formula	symmetry	system	functional	theoretical band gap [eV]	lab value
BiSb3Se4Te2	Cm	-	HSE03	0.9	-
Ba3NpZr2O9	P-3m1	-	HSE06	3.4	-
CdMoTeO6	P-42_1m	r2SCAN+rVV10 optimized structure	PBE0	5.1	band gap 3.59 eV (tetragonal)
Ti3CuAl2	P4/mmm	-	LDA	0.0	-